Calculated properties

At the r²SCAN+rVV10 level, Cd<sub>2</sub>MnSe<sub>3</sub> (Cc, no. 9) shows a ΔE<sub>hull</sub> of 12 meV/atom, an E<sub>coh</sub> per atom of 3.15 eV atom⁻¹ and a density ρ of 5.28 g/cc.
According to r²SCAN, HfZr<sub>2</sub>Pt (P4/mmm, no. 123) has a Hf-site V<sub>zz</sub> of 20.4 ×10²¹ V/m², a η of the EFG at Hf of 0.00, a size of the Hf NMR quadrupolar coupling C<sub>Q</sub> of 1661 MHz, a highest Hf NQR frequency of 356 MHz, a Zr-site V<sub>zz</sub> of 1.85 ×10²¹ V/m² and a η of the EFG at Zr of 0.00.
According to r²SCAN, AgGaAl14 (Amm2) has an interband ε<sub>2</sub> at 3 eV of 6.7 and an interband ε<sub>2</sub> at 5 eV of 1.5.
At the r²SCAN level, PrAsSe (P4/nmm, no. 129) shows a reflectivity for light of wavelength 450 nm of 21 %, a reflectivity for light of wavelength 550 nm of 32 %, a reflectivity for light of wavelength 633 nm of 54 % and a reflectivity for light of wavelength 650 nm of 56 %.
According to r²SCAN, F in an interstitial position in pyrochlore Gd<sub>2</sub>Ru<sub>2</sub>O<sub>7</sub> has a change in cell volume induced by one extra fluorine atom of 5.1 Å3 and a change in total magnetization of the cell upon insertion of one F atom of 0.90 μB.
At the r²SCAN+rVV10 level, CsRbBe<sub>2</sub>As<sub>2</sub> (Cm, no. 8) shows a ΔE<sub>hull</sub> of 6 meV/atom, an E<sub>coh</sub> per atom of 3.15 eV atom⁻¹ and a density ρ of 3.91 g/cc.
According to r²SCAN+U, Ni<sub>5</sub>Sb(PO<sub>4</sub>)<sub>6</sub> (R3, no. 146) has a Sb-site V<sub>zz</sub> of -0.47 ×10²¹ V/m², a η of the EFG at Sb of 0.00, a size of the Sb NMR quadrupolar coupling C<sub>Q</sub> of 6.17 MHz and a highest Sb NQR frequency of 1.85 MHz.
According to r²SCAN with HSE06 band edges, a F self-interstitial in PdF<sub>4</sub> (Fdd2, no. 43) (in equilibrium with the phases into which the crystal would decompose) has an energy of formation for net charge +1 with the electron chemical potential at the VBM of 1.41 eV, an energy of formation for net charge 0 with the electron chemical potential at the VBM of 2.42 eV and an energy of formation for net charge -1 with the electron chemical potential at the VBM of 4.78 eV.
According to r²SCAN+rVV10, AgMg(110) deposited on FeSi-structured RhSi(110) has an interface separation energy of 2.24 J m⁻², a work of adhesion (capped at twice the metal surface energy) of 2.18 J m⁻², a θ<sub>c</sub> of 0 deg and a vertical distance across the interface of 1.78 angstrom.
According to HSE06+SOC, monoclinic SiAs (C2/m, no. 12) has an undoped electrical conductivity over relaxation time at 900 K of 0.0012 ×10¹⁸ per Ω m s.
According to r²SCAN, CuAl (P2<sub>1</sub>/m, no. 11) has a 46 component of the elastic stiffness tensor in Voigt notation of -4.8 GPa.
At the PBEsol level, a neutral missing S atom (next to 1 As and 2 In) in a sheet of InAsS<sub>3</sub> (20-atom cell) (remark: doubtful) shows an ionization potential (IP) of 5.49 eV.
According to r²SCAN, Y<sub>6</sub>PtO<sub>12</sub> (R-3, no. 148) has an Y-site V<sub>zz</sub> of -13.1 ×10²¹ V/m² and a η of the EFG at Y of 0.30.
At the r²SCAN level, the (0 0 1) face of FeCoGa (I4mm, no. 107) (terminated by half a plane of Ga, with Fe beneath) shows a workfunction of 4.41 eV.
According to G₀W₀@r²SCAN, Li4RuBe12Al12 (I-43m) (start: r²SCAN) has a G0W0 electron lifetime at 2 eV of 12.4 fs, an electron λ<sub>inel</sub> (2 eV, G₀W₀) of 4.3 nm, a G0W0 hole lifetime at 2 eV of 8.7 fs, a hole λ<sub>inel</sub> (2 eV, G₀W₀) of 3.1 nm and an electron λ<sub>inel</sub> (5 eV, G₀W₀) of 1.1 nm.
According to r²SCAN, ScZr<sub>2</sub>Ru<sub>5</sub>B<sub>2</sub> (P4/mbm, no. 127) has a resistivity–mean free path product along the worst axis of 21.9 ×10⁻¹⁶ Ω m².
At the r²SCAN level, Co<sub>73</sub>Zr<sub>7</sub>B<sub>20</sub> metallic glass (remark: a learned potential made the glass) shows a vibrational specific heat (harmonic, T = 500 K) of 0.457 J/(g K) and a vibrational specific heat (harmonic, T = 600 K) of 0.465 J/(g K).
At the r²SCAN level, Ni2RuPdAl4 (R-3m) shows a real part ε<sub>1</sub> of the complex permittivity for 633 nm light of -6.7 and an ε<sub>2</sub> at 633 nm of 12.
At the r²SCAN+U level, BaMoO<sub>3</sub> (Cm, no. 8) shows an average Bader charge of Ba of 1.63 e, an average Bader charge of Mo of 2.22 e and an average Bader charge of O of -1.28 e.
At the PBEsol level, Ca<sub>2</sub>La<sub>2</sub>Ag<sub>2</sub>SeS<sub>5</sub> (Cm, no. 8) (remark: without LO-TO splitting) shows a top zone-centre optical mode of 289 cm-1.
At the r²SCAN+rVV10 level, KPdPSe<sub>4</sub> (I4/mcm, no. 140) shows an electron effective mass in the ab plane of 0.82 m₀ and a m<sub>e</sub>*[001] of 0.30 m₀.
At the r²SCAN+SOC level, LaPt<sub>2</sub>Ga (R-3m, no. 166) shows an enthalpy of formation of -1.04 eV atom⁻¹.
At the r²SCAN level, Ir<sub>5</sub>Ga (Cmmm, no. 65) shows an ω<sub>p</sub> of 4.17 eV, an rms Fermi velocity ⟨v_F²⟩^(1/2) of 3.45 ×10⁵ m/s, a product of resistivity and mean free path of 10.8 ×10⁻¹⁶ Ω m², a smallest principal plasma frequency of 3.26 eV, a largest principal plasma frequency of 4.59 eV and a product of resistivity and electron mean free path along the most favourable axis of 8.81 ×10⁻¹⁶ Ω m².
According to SevenNet-l3i5 (machine-learned potential), ScLu<sub>5</sub>N<sub>6</sub> (C2/m, no. 12) has an enthalpy of formation of -1.91 eV atom⁻¹.